First-principles data

| Compound | Space group | Method | Result |
|---|---|---|---|
| BaCaGe6Ir2 | Amm2, #38 | MACE-MPA-0 (machine-learned potential) | unit cell volume 419.0 Å³; number of atoms in the cell 20; volume per atom 20.95 Å³ |
| Al2CaO4 | P6322, #182 | MACE-MPA-0 (machine-learned potential) | unit cell volume 193.1 Å³; number of atoms in the cell 14 |
| In4AlP5 | I-4 | DFT-LDA | unit cell volume 474.9 Å³; number of formula units Z 2; volume per atom 23.75 Å³ |
| AsGa2P | P3m1, #156 | GFN1-xTB (tight binding) | unit cell volume 92.68 Å³; number of formula units Z 1 |